Calculated properties

MnBr2 (R-3m) by r2SCAN+U+rVV10 → gap slope with pressure -77.9 meV/GPa, theoretical gap slope with log volume 1.55 eV, theoretical least direct gap slope with log volume 1.30 eV, log moment slope with log volume 0.02, hydrostatic bulk modulus 19.9 GPa [expt.: MnBr2 (P-3m1): bulk modulus 18.7 GPa]
BaSeO3 (Pnma) by DFT-r2SCAN → gap slope with pressure -18.1 meV/GPa, theoretical gap slope with log volume 0.88 eV, theoretical least direct gap slope with log volume 0.82 eV, hydrostatic bulk modulus 48.3 GPa
KSbO3-type potassium bismuthate by DFT-r2SCAN → gap slope with pressure 63.4 meV/GPa, theoretical gap slope with log volume -4.10 eV, theoretical least direct gap slope with log volume -4.10 eV, hydrostatic bulk modulus 64.7 GPa
AgCuPtF6 (P42nm) by DFT-r2SCAN → gap slope with pressure 6.9 meV/GPa, theoretical gap slope with log volume -0.52 eV, theoretical least direct gap slope with log volume -0.62 eV, hydrostatic bulk modulus 74.3 GPa
Ru3Al2Si3 (P-1) by DFT-r2SCAN → gap slope with pressure 2.7 meV/GPa, theoretical gap slope with log volume -0.53 eV, theoretical least direct gap slope with log volume -0.53 eV, hydrostatic bulk modulus 198 GPa
Nb2TlPS10 (Pc) by r2SCAN+rVV10 → gap slope with pressure -61.9 meV/GPa, theoretical gap slope with log volume 1.42 eV, theoretical least direct gap slope with log volume 1.49 eV, hydrostatic bulk modulus 22.9 GPa
Ca2Cr2O7 (P-1) by r2SCAN+U → gap slope with pressure 9.7 meV/GPa, theoretical gap slope with log volume -0.74 eV, theoretical least direct gap slope with log volume 0.16 eV, log moment slope with log volume 0.12, hydrostatic bulk modulus 75.6 GPa
AuAgS4 (P2/c) by DFT-r2SCAN → gap slope with pressure -47.0 meV/GPa, theoretical gap slope with log volume 1.79 eV, hydrostatic bulk modulus 38.0 GPa
C9H16ClCuNO8 (P-1) by r2SCAN+rVV10 → gap slope with pressure 3.0 meV/GPa, theoretical gap slope with log volume -0.06 eV, theoretical least direct gap slope with log volume -0.15 eV, hydrostatic bulk modulus 20.2 GPa
V2Ca2BaO8 (R-3) by DFT-r2SCAN → gap slope with pressure 8.1 meV/GPa, theoretical gap slope with log volume -0.72 eV, theoretical least direct gap slope with log volume -0.86 eV, hydrostatic bulk modulus 88.7 GPa
AlInCu2SeS3 (P1) by DFT-r2SCAN → gap slope with pressure 53.3 meV/GPa, theoretical gap slope with log volume -4.08 eV, theoretical least direct gap slope with log volume -4.08 eV, hydrostatic bulk modulus 76.4 GPa
Sr2CrF6 (P42/mnm) by r2SCAN+U → gap slope with pressure -15.1 meV/GPa, theoretical gap slope with log volume 1.02 eV, theoretical least direct gap slope with log volume 1.02 eV, log moment slope with log volume 0.01, hydrostatic bulk modulus 67.2 GPa